Calculated properties

formula	space group	theory	result
Zr3NiRh2Zn3	P-62m	r2SCAN	electrons per atom (filled shells, Zr 4d) 3.2; band centre from the Fermi level (filled shells, Zr 4d) -2.43 eV; electrons per atom (filled shells, Ni 3d) 9.0; band centre from the Fermi level (filled shells, Ni 3d) -1.84 eV; electrons per atom (filled shells, Rh 4d) 8.4; band centre from the Fermi level (filled shells, Rh 4d) -3.08 eV
V₃TeCl₇	P3m1, trigonal	r2SCAN+U+rVV10	electrons per atom (filled shells, Cl 3p) 5.4; band centre from the valence band top (filled shells, Cl 3p) -3.31 eV
MgNiPdSn	F-43m	r2SCAN	electrons per atom (filled shells, Sn 5p) 3.4; band centre from the Fermi level (filled shells, Sn 5p) -3.84 eV
Rh2PtGe4	C2/m	r2SCAN	electrons per atom (filled shells, Ge 4p) 2.5; band centre from the Fermi level (filled shells, Ge 4p) -3.65 eV